DFT results

Within DFT-PBE, MgZn₃O₄ in #25 is found to have a unit cell volume of 98.66 Å³ and a number of formula units Z of 1.
Within MEAM (force field), Pt₃Ni₄ in #12 is found to have a unit cell volume of 179.6 Å³ and a number of formula units Z of 2.
La₂Cu₄AuGe₃ in #115 was studied in DFT-r2SCAN, where its unit cell volume (Z = 1) equals 184.1 Å³.
La2Cu2Mg in P4/mbm was studied in MACE-MPA-0 (machine-learned potential), where its unit cell volume equals 245.6 Å³ and its number of atoms in the cell equals 10.
CsCdBiBr₆ in #149 was studied in DFT-r2SCAN, where its unit cell volume (Z = 1) equals 377.7 Å³.
cadmium oxide (CdO) in #225 was studied in WC, where its unit cell volume equals 104.4 Å³ and its number of atoms in the cell equals 8.
manganese disulfide (MnS₂) in #205 was studied in DFT-PBEsol, where its unit cell volume (Z = 4) equals 160.6 Å³.
BaSr2Ti3O9 in P3m1 was studied in DFT-PBEsol, where its unit cell volume (Z = 1) equals 183.1 Å³.